Simulation summary

* triclinic Nb2V5W2 (P-1, No. 2): r2SCAN convex hull distance ΔE_hull 99 meV atom⁻¹, E_coh 5.78 eV per atom, DOS at the Fermi level 1.03 per eV per atom, γ_bare 21.78 mJ/(mol K²), ρ 9.92 g/cm3, formation energy with SOC 0.019 eV per atom
* hexagonal CaAu6Zn4 (P-6m2, No. 187): r2SCAN convex hull distance ΔE_hull 42 meV atom⁻¹, E_coh 2.95 eV per atom, DOS at the Fermi level 0.35 per eV per atom, γ_bare 9.2 mJ/(mol K²), ρ 12.49 g/cm3, formation energy with SOC -0.364 eV per atom
* monoclinic KHTeOF4 (P21, No. 4): r2SCAN S_vib(50 K) 33.6 J/(mol K), S_vib(100 K) 82.4 J/(mol K), S_vib(200 K) 160.0 J/(mol K), S_vib(298 K) 218.4 J/(mol K), S_vib(600 K) 336.8 J/(mol K), S_vib(1000 K) 430.4 J/(mol K)
* TiNb2Mo (Fm-3m): PBEsol frequency of the lowest Γ-point optical mode (negative values denote imaginary frequencies) 166.7 1/cm, orientation-averaged linear thermal expansion coefficient α_L(300 K) 7.272 ppm/°C, thermodynamic Grüneisen parameter γ_th at 300 K 1.638, molar heat capacity at constant pressure and 300 K 99.28 J/(mol K), entropy at 298.15 K 133.92 J/(mol K)
* rhombohedral Y2PtAl3 (R-3m, No. 166): r2SCAN convex hull distance ΔE_hull 48 meV atom⁻¹, E_coh 4.98 eV per atom, DOS at the Fermi level 0.53 per eV per atom, γ_bare 7.44 mJ/(mol K²), ρ 6.51 g/cm3, formation energy with SOC -0.859 eV per atom
* hexagonal ScPtSi (P-62m, No. 189): r2SCAN convex hull distance ΔE_hull 54 meV atom⁻¹, E_coh 6.01 eV per atom, DOS at the Fermi level 0.39 per eV per atom, γ_bare 2.76 mJ/(mol K²), ρ 9.16 g/cm3, formation energy with SOC -1.210 eV per atom
* tetragonal DyCu4Al8 (I4/mmm, No. 139): r2SCAN C_v(50 K) 56 J/(mol K), C_v(100 K) 161 J/(mol K), C_v(200 K) 261 J/(mol K), C_v(298 K) 292 J/(mol K), C_v(600 K) 316 J/(mol K), C_v(1000 K) 321 J/(mol K)
* trigonal SrRu2O6 (P-31m, No. 162): PBEsol+DMFT electronic heat capacity coefficient 9.441 mJ/(mol K²)
* hexagonal Ni2AsSe2 (P63/mmc, No. 194), nanosheet, 2 layers thick: PBEsol+DMFT electronic heat capacity coefficient 7.275 mJ/(mol K²)
* RhPd2Pt2 (C2/m): r2SCAN convex hull distance ΔE_hull 28 meV atom⁻¹, E_coh 5.01 eV per atom, DOS at the Fermi level 1.23 per eV per atom, γ_bare 14.50 mJ/(mol K²), ρ 15.73 g/cm3, formation energy with SOC -0.009 eV per atom
* trigonal TiTaSTe3 (P3m1, No. 156): PBEsol+DMFT electronic heat capacity coefficient 11.370 mJ/(mol K²)
* NbI5Br (Cm): r2SCAN+rVV10 convex hull distance ΔE_hull 118 meV atom⁻¹, E_coh 2.63 eV per atom, DOS at the Fermi level 0.08 per eV per atom, γ_bare 1.33 mJ/(mol K²), ρ 4.33 g/cm3, formation energy with SOC -0.412 eV per atom
* epsilon-Fe3N: PBEsol+DMFT electronic heat capacity coefficient 52.80 mJ/(mol K²)
* SmAlO3 perovskite: r2SCAN C_v(50 K) 11.5 J/(mol K), C_v(100 K) 31.5 J/(mol K), C_v(200 K) 69.0 J/(mol K), C_v(298 K) 91.0 J/(mol K), C_v(600 K) 114.5 J/(mol K), C_v(1000 K) 121.0 J/(mol K)
* CaAcOsO6 (P312): r2SCAN convex hull distance ΔE_hull 33 meV atom⁻¹, E_coh 5.74 eV per atom, DOS at the Fermi level 0.55 per eV per atom, γ_bare 11.70 mJ/(mol K²), ρ 6.67 g/cm3, formation energy with SOC -2.325 eV per atom
* triclinic NH4FeBr3 (P1, No. 1): r2SCAN+U+rVV10 C_v(50 K) 63.0 J/(mol K), C_v(100 K) 110.7 J/(mol K), C_v(200 K) 137.7 J/(mol K), C_v(298 K) 144.9 J/(mol K), C_v(600 K) 163.8 J/(mol K), C_v(1000 K) 183.6 J/(mol K)
* monoclinic Hf2Ga2Al (C2/m, No. 12): r2SCAN convex hull distance ΔE_hull 32 meV atom⁻¹, E_coh 4.93 eV per atom, DOS at the Fermi level 0.40 per eV per atom, γ_bare 4.70 mJ/(mol K²), ρ 9.82 g/cm3, formation energy with SOC -0.535 eV per atom
* trigonal ordered Hf0.5Zr0.5VN2 (P3m1, No. 156): PBEsol+DMFT electronic heat capacity coefficient 9.544 mJ/(mol K²)
* orthorhombic Cu5Co6Ga (Cmmm, No. 65): PBEsol+DMFT electronic heat capacity coefficient 214.8 mJ/(mol K²)
* monoclinic NbS2 (C2/m, No. 12): PBEsol+DMFT electronic heat capacity coefficient 5.409 mJ/(mol K²); vs measured: NbS2 (2H, P63/mmc): Sommerfeld coefficient = 18 mJ/(mol K²) (approximate value)
* monoclinic Ba8Bi3AsSe2 (C2, No. 5): r2SCAN, harmonic, at constant volume harmonic heat capacity C_V at 298 K (r2SCAN) 344 J/(mol K)
* orthorhombic Ti2NbPt3 (Imma, No. 74): PBEsol+DMFT electronic heat capacity coefficient 17.082 mJ/(mol K²)
* orthorhombic Rh2Zn5 (Pbam, No. 55): r2SCAN convex hull distance ΔE_hull 0.0 meV atom⁻¹, E_coh 3.02 eV per atom, DOS at the Fermi level 0.33 per eV per atom, γ_bare 5.39 mJ/(mol K²), ρ 8.71 g/cm3
* rhombohedral Ni4Al3Si (R3, No. 146): r2SCAN convex hull distance ΔE_hull 0.0 meV atom⁻¹, E_coh 4.89 eV per atom, DOS at the Fermi level 0.24 per eV per atom, γ_bare 4.56 mJ/(mol K²), ρ 6.10 g/cm3